Simulation summary

Within HSE06, NaY2AgSe4 (P2/m) (-1% [010] uniaxial strain) is found to have a lowest optical phonon frequency at Γ (imaginary shown as negative) of 18.88 cm^-1. BSbO4 (F-43m) was studied in PBEsol, where its longitudinal acoustic velocity (polycrystalline average) equals 7.277 km/s, its isotropic aggregate V_S equals 2.743 km/s and its Debye temperature Θ_D from the average sound velocity equals 350.7 K. R-3m Ge4As2Te7(0001) on P-3m1 BaMg2As2(0001) was studied in r2SCAN+rVV10, where its work of separation equals 0.467 J m-2 and its smallest cross-interface atomic separation equals 2.94 Å. SrCuZn2 (R3m) was studied in r²SCAN, where its formation energy from the elements equals -0.21 eV/atom. Within r2SCAN with HSE06 band edges, a H self-interstitial (H(i)) in RbH2I3O9 (P1) (at the chemical potentials of the host's decomposition phases) is found to have a formation energy E_f of the defect with charge +1 for a Fermi level at the top of the valence band of -1.19 eV, a formation energy E_f of the defect with charge 0 for a Fermi level at the top of the valence band of 1.84 eV and a formation energy E_f of the defect with charge -1 for a Fermi level at the top of the valence band of 4.08 eV. K2AlH5 (P4/mmm) was studied in HSE12, where its electron effective mass equals 0.48 m_0. Within r²SCAN, Cs3YSb2 (Ibam) is found to have a crystal density of 3.95 g cm⁻³, an energy above the convex hull of competing phases of -16 meV per atom and a crystal binding energy relative to isolated atoms of 2.71 eV/atom. the Y3Cu2Al9 (031) surface (Immm) was studied in r²SCAN, where its E_surf equals 1.40 J m-2. Bi2Ga4O8(O2) (P2_1/c) was studied in r2SCAN+rVV10, where its volume equals 12.5 Å³ per atom. Within r2SCAN+D3(BJ), a sheet of SnTeS4 (C2/m) (5-layer stack) (remark: doubtful: the cell may not be fully relaxed) is found to have a surface electron affinity of 5.19 eV. Cu44Zr29Ni16B11 metallic glass (at.%) was studied in r²SCAN (remark: a learned potential made the glass; not converged), where its Seebeck coefficient α (T = 300 K) equals 0.2 uV/K. Within r²SCAN, SrMgIrZn2 (P4/mmm) is found to have a PDOS(E_F) of strontium 4d orbitals per eV per atom of Sr of 0.65, a PDOS(E_F) of iridium 5d orbitals per eV per atom of Ir of 0.19 and a PDOS(E_F) of zinc 3d orbitals per eV per atom of Zn of 0.010. Co5CuGa6 (P2/m) was studied in r²SCAN, where its product of resistivity and electron mean free path along the least favourable axis equals 31.3 ×10⁻¹⁶ Ω m². HfCuSn (P6_3mc) (-1% [1-100] uniaxial strain) was studied in PBEsol, where its N(E) within ~0.2 eV of E_F equals 0.386 states/eV per atom, its strain energy E_s equals 0.987 meV per atom and its σ_uniaxial (tensile > 0) equals -1.720 GPa. 2H-silver gallium oxide was studied in r²SCAN, where its formation energy from the elements equals -1.42 eV/atom. Within r2SCAN+U+rVV10, RbTlCoBr4 (P2_1/m) is found to have a formation energy from the elements of -1.14 eV/atom. La2MgAu4Zn3 (P-4m2) was studied in r²SCAN, where its electronic density of states at the Fermi level N(E_F) equals 0.65 per eV per atom. Hf2TiIn (P4/mmm) was studied in r²SCAN, where its C_abs/V of a small sphere in water (400–700 nm) equals 16 μm²/μm³ and its C_abs/V of a small sphere in water (700–1350 nm) equals 4.8 μm²/μm³. Within r²SCAN, Sc5Sb (P-62m) is found to have an electronic density of states at the Fermi level N(E_F) of 0.77 per eV per atom. Within r2SCAN+U, CuCr2PuO8 (Cmmm) is found to have a main component V_zz of the EFG tensor at Cu of -6.85 ×10²¹ V/m², a quadrupole asymmetry parameter for copper of 0.00, a Cu quadrupolar coupling constant C_Q (absolute value) of 36.4 MHz, a highest pure quadrupole resonance frequency of copper of 18.2 MHz, a main component V_zz of the EFG tensor at Cr of -4.37 ×10²¹ V/m² and a quadrupole asymmetry parameter for chromium of 0.79. the Cr3SnN (100) surface (P-4m2) (CrSn-terminated, with Cr2N beneath and, on the other side, Cr2N-terminated, with CrSn beneath) was studied in r²SCAN, where its mean specific surface energy equals 1.13 J m-2 and its isotropic part of the mean tensile surface stress equals 2.3 N/m. BaAg2GeS4 (I222) was studied in HSE06, where its high-frequency relative permittivity equals 5.52, its refractive index n equals 2.35, its birefringence equals 0.167, its reflectivity below the band gap equals 0.162 and its α_el equals 27.4 Å³ per formula unit. Within r2SCAN with HSE06 band edges, Tb on Ga2AsP(001) (remark: this method failed a lab check: a barrier's change between two contacts on one III–V crystal; this method failed a lab check: a barrier's change between two nitrides or other such compounds on Si or Ge; 4f levels left out) is found to have an electron injection barrier of 0.564 eV and a hole injection barrier of 1.24 eV. Within r²SCAN, Ca2HfS4 (Cmmm) (at 600 K) is found to have a frequency at 50% cumulative lattice thermal conductivity of 64 cm^-1 and a frequency at 90% cumulative lattice thermal conductivity of 179 cm^-1. alpha-manganese molybdate (C2/m) was studied in r²SCAN, where its magnetic moment per atom equals 0.00 μB per atom. Within r²SCAN, TaPt6Cu5 (Cmmm) is found to have a CIE 1976 lightness of 81, an a* of -1, a CIELAB b* of 0.00 and a C* value in CIELAB color space of 1. the LaPd4Pt2 (101) surface (I4/mmm) (terminated by 2 Pd, with Pt beneath) was studied in r²SCAN, where its vacuum work function equals 4.77 eV. URuAl (P-62m) was studied in r²SCAN, where its Drude plasma frequency equals 2.48 eV, its Fermi-surface rms average of v_F equals 2.07 ×10⁵ m/s, its product of electrical resistivity ρ and carrier mean free path λ equals 19.6 ×10⁻¹⁶ Ω m², its lowest plasma frequency ω_p equals 2.27 eV, its plasma frequency along the direction where it is highest equals 2.83 eV and its ρ × λ (best axis) equals 13.8 ×10⁻¹⁶ Ω m². Within r2SCAN+rVV10 with HSE06 band edges, I4/mcm CuAl2(101) on Pna21 ZnCl2(100) (remark: this method failed a lab check: a barrier's change between two metals on one substrate) is found to have an electron injection barrier of 2.02 eV and a hole injection barrier of 3.55 eV. the SmEr3S6 (001) surface (P2_1/m) (S-terminated, with Er beneath, from the bulk band edges) was studied in r²SCAN (remark: 4f levels left out), where its valence band maximum below the vacuum level equals 5.20 eV. Within HSE06+D3(BJ), C10H24Cu2N4O8 (P-1) (at 0.5 GPa) (remark: not the ground state; doubtful) is found to have an electron effective mass of 5.34 m_0. Within r2SCAN+rVV10 with independent particles and HSE06's gap, ordered Mg0.75Zn0.25Se (P-43m) is found to have an Abbe's number of 16.1.